DFT results

| Compound | Space group | System | Functional | Remark | Result |
|---|---|---|---|---|---|
| Lu6Ge4O17 | P2/c | Ge on Lu's site, site 4g at 0.33 0.41 0.69, in the growth that favours it most | r²SCAN with HSE06 band edges | further charges may be stable | defect formation energy ΔHD,q (q = +1, EF = EV) -1.33 eV; defect formation energy ΔHD,q (q = 0, EF = EV) 2.47 eV; defect formation energy ΔHD,q (q = -1, EF = EV) 5.75 eV |
| tetragonal Sb2SiZn | I-42d | C_Sb, growth conditions most conducive to defect formation | r²SCAN+rVV10 with HSE06 band edges | - | defect formation energy ΔHD,q (q = 0, EF = EV) 2.78 eV; defect formation energy ΔHD,q (q = -1, EF = EV) 2.80 eV |
| rhombohedral OPYZn | R-3m | Zr_Y, growth conditions most conducive to defect formation | r²SCAN with HSE06 band edges | - | defect formation energy ΔHD,q (q = +1, EF = EV) -0.07 eV; defect formation energy ΔHD,q (q = -1, EF = EV) 3.23 eV; defect formation energy ΔHD,q (q = -2, EF = EV) 5.33 eV; defect formation energy ΔHD,q (q = -3, EF = EV) 7.86 eV |
| ferroelectric LiTaO3 | R3c | N on O's site, in the growth that favours it most | r²SCAN with HSE06 band edges | - | defect formation energy ΔHD,q (q = +3, EF = EV) -3.51 eV; defect formation energy ΔHD,q (q = +2, EF = EV) -1.73 eV; defect formation energy ΔHD,q (q = 0, EF = EV) 2.53 eV; defect formation energy ΔHD,q (q = -1, EF = EV) 4.65 eV |
| trigonal ordered MoSe0.5S1.5 | P3m1 | Vac_Se, growth conditions most conducive to defect formation | r²SCAN+rVV10 with HSE06 band edges | - | defect formation energy ΔHD,q (q = 0, EF = EV) 1.48 eV; defect formation energy ΔHD,q (q = -1, EF = EV) 2.52 eV; defect formation energy ΔHD,q (q = -2, EF = EV) 4.02 eV |
| ZnIn2SnP4 | I-42m | Li on Zn's site, in the growth that favours it most | r²SCAN with HSE06 band edges | - | defect formation energy ΔHD,q (q = 0, EF = EV) 1.20 eV; defect formation energy ΔHD,q (q = -1, EF = EV) 1.24 eV |
| chalcopyrite CdP2Si | - | In_Cd, growth conditions most conducive to defect formation | r²SCAN with HSE06 band edges | - | defect formation energy ΔHD,q (q = +1, EF = EV) -1.00 eV; defect formation energy ΔHD,q (q = 0, EF = EV) 0.98 eV |
| Li2MgSi | P-43m | Tb on Li's site, site 4e at 0.23 0.23 0.23, in the growth that favours it most | r²SCAN with HSE06 band edges | further charges may be stable | defect formation energy ΔHD,q (q = +2, EF = EV) 1.23 eV; defect formation energy ΔHD,q (q = +1, EF = EV) 1.64 eV |
| skutterudite Co2Ge3Te3 | R-3 | Se_Te, Wyckoff position 18f (0.05, 0.6, 0.6), at the chemical potential limit most favorable to the defect | r²SCAN with HSE06 band edges | - | defect formation energy ΔHD,q (q = 0, EF = EV) 0.18 eV |
| rhombohedral As4CdIn4Se | R3m | O_As, lattice site 3a (0 0 0.05), growth environment most favourable for its incorporation | r²SCAN+rVV10 with HSE06 band edges | - | defect formation energy ΔHD,q (q = +1, EF = EV) 1.00 eV; defect formation energy ΔHD,q (q = 0, EF = EV) 1.43 eV |
| monoclinic AgAsO5Sn | C2/c | Al_Sn, chemical potential limit: equilibrium with host decomposition phases | r²SCAN with HSE06 band edges | further charges may be stable | defect formation energy ΔHD,q (q = -1, EF = EV) 2.21 eV |
| monoclinic Bi2CaO4 | C2/m | Li_Ca, growth conditions most conducive to defect formation | r²SCAN with HSE06 band edges | further charges may be stable | defect formation energy ΔHD,q (q = -1, EF = EV) 2.09 eV |
| P2Te2O9 | Cc | Te vacancy, site 4a at 0.03 0.47 0.06, in the growth that favours it most | r²SCAN with HSE06 band edges | further charges may be stable | defect formation energy ΔHD,q (q = 0, EF = EV) 6.13 eV; defect formation energy ΔHD,q (q = -1, EF = EV) 7.53 eV; defect formation energy ΔHD,q (q = -2, EF = EV) 9.06 eV; defect formation energy ΔHD,q (q = -4, EF = EV) 14.07 eV |
| delafossite CuInO2 | R-3m | Cu vacancy, in the growth that favours it most | r²SCAN with HSE06 band edges | - | defect formation energy ΔHD,q (q = 0, EF = EV) 2.09 eV; defect formation energy ΔHD,q (q = -1, EF = EV) 2.20 eV |
| cubic ordered Mg0.75Hg0.25Se | P-43m | Cr_Mg, growth conditions most conducive to defect formation | r²SCAN+rVV10 with HSE06 band edges | - | defect formation energy ΔHD,q (q = +3, EF = EV) 0.23 eV; defect formation energy ΔHD,q (q = +2, EF = EV) -0.21 eV; defect formation energy ΔHD,q (q = +1, EF = EV) 0.17 eV; defect formation energy ΔHD,q (q = 0, EF = EV) 1.30 eV; defect formation energy ΔHD,q (q = -1, EF = EV) 3.72 eV |
| tetragonal ordered AgIn0.5Al0.5Se2 | I-4 | Mg_In, growth conditions most conducive to defect formation | r²SCAN+rVV10 with HSE06 band edges | - | defect formation energy ΔHD,q (q = 0, EF = EV) 1.05 eV; defect formation energy ΔHD,q (q = -1, EF = EV) 1.14 eV |